P-3m1 NiTe₂(0001)/Fm-3m Li₂Te(111)
functional: r²SCAN+rVV10
remark: this method failed a lab check: work of separation
work of separation: 0.34 J/m²

Pm-3n Mo₃Ga(111)/Fm-3m Ir(111)
functional: r²SCAN+rVV10
work of separation: 5.40 J/m²
shortest distance across: 2.54 Å
contact potential: -1.58 eV

F-43m CdTe(110)/F-43m GaN(110)
functional: r²SCAN+rVV10
work of separation: 0.85 J/m²
shortest distance across: 2.27 Å
interface dipole: -0.24 eV

I4₁/a BaWO₄(101)/I4/mmm KAgO(110)
functional: r²SCAN+rVV10
work of separation: 0.657 J/m²
shortest distance across: 2.66 Å
interface dipole: -0.256 eV

R-3m YOF(0001)/I-42d CuAlS₂(101)
functional: r²SCAN+rVV10
work of separation: 0.48 J/m²
shortest distance across: 1.70 Å
interface dipole: -1.53 eV

Pnma SrZrO₃(010)/F-43m SiGe(110)
functional: r²SCAN+rVV10
work of separation: 1.38 J/m²
shortest distance across: 1.70 Å
interface dipole: -1.66 eV

P6₃/m Ti₃Se₄(10-10)/Immm Sr₂PdO₃(001)
functional: r²SCAN+rVV10
remark: this method failed a lab check: work of separation
work of separation: 1.64 J/m²

Fm-3m Ni(110)/P6₃/mmc MoTe₂(0001)
functional: r²SCAN+rVV10
remark: this method failed a lab check: work of separation
work of separation: 1.39 J/m²

P-4m2 AlGaAs₂(100) [zincblende (110)]/P-1 Nb₂Se₉(010)
functional: r²SCAN+rVV10
work of separation: 0.68 J/m²
shortest distance across: 2.41 Å
interface dipole: -0.11 eV

P4/nmm Ta₂Se(001)/I4/mmm Ba₂ZrO₄(001)
functional: r²SCAN+rVV10
remark: this method failed a lab check: work of separation
work of separation: 0.432 J/m²

Pna21 MgGeN2(010) on F-43m ZnS(100)
functional: r²SCAN+rVV10
work of separation: 1.62 J/m²
shortest distance across: 1.90 Å
interface dipole: -0.0960 eV

P6₃/mmc GaSe(0001)/R-3c IrF₃(0001)
functional: r²SCAN+rVV10
work of separation: 0.58 J/m²
shortest distance across: 2.41 Å
interface dipole: -2.43 eV

Sb(0001) on Ca-ended CaTiO3(010) (orthorhombic perovskite structure)
functional: r²SCAN+rVV10
remark: this method failed a lab check: a work of adhesion's change between two substrates
work of separation: 0.37 J/m²
work of adhesion (at most twice the metal's surface energy): 0.37 J/m²
contact angle: 77 degrees

P-4m2 Si₃Ge(210) [diamond structure (310)]/Pna2₁ BiInO₃(100)
functional: r²SCAN+rVV10
work of separation: 1.68 J/m²
shortest distance across: 1.64 Å
interface dipole: 0.60 eV

Fm-3m LaS(100)/Pm-3m Fe₄N(100)
functional: r²SCAN+rVV10
work of separation: 1.97 J/m²
shortest distance across: 2.16 Å
contact potential: -2.17 eV

interface between In(101) and polar orthorhombic hafnia-structured HfO₂(210)
functional: r²SCAN+rVV10
remark: this method failed a lab check: a work of adhesion's change between two substrates
work of separation: 0.75 J/m²
work of adhesion (at most twice the metal's surface energy): 0.75 J/m²
contact angle: 63 degrees

P6₃/mmc RhTe(10-10)/Cm ScAl₃N₄(010) [wurtzite (11-20)]
functional: r²SCAN+rVV10
remark: this method failed a lab check: work of separation
work of separation: 0.874 J/m²

R-3m PtCoO₂(11-20)/P4₁2₁2 TeO₂(101)
functional: r²SCAN+rVV10
remark: this method failed a lab check: work of separation
work of separation: 1.19 J/m²

Fd-3m Si(110)/F-43m GaN(110)
functional: r²SCAN+rVV10
work of separation: 2.73 J/m²
shortest distance across: 1.78 Å
interface dipole: 0.769 eV

P2₁2₁2₁ KAs(001)/Pm-3m BaSnO₃(100)
functional: r²SCAN+rVV10
work of separation: 1.07 J/m²
shortest distance across: 2.63 Å
interface dipole: -2.13 eV

Pnma SrIn₂O₄(100)/R-3m Al₄C₃(0001)
functional: r²SCAN+rVV10
work of separation: 1.94 J/m²
shortest distance across: 1.83 Å
interface dipole: 0.66 eV

interface between W(110) and Nb₂C(01−11)
functional: r²SCAN+rVV10
work of separation: 4.87 J/m²
work of adhesion (at most twice the metal's surface energy): 4.87 J/m²
contact angle: 75.8 degrees
spacing: 1.84 Å

Pn-3m SiC₂N₄(110)/F-43m CdTe(110)
functional: r²SCAN+rVV10
work of separation: 0.0961 J/m²
shortest distance across: 2.25 Å
interface dipole: 0.0229 eV

F-43m AlSb(110) on Pnma GdGaO3(100)
functional: r²SCAN+rVV10
work of separation: 1.12 J/m²
shortest distance across: 1.74 Å
interface dipole: 0.437 eV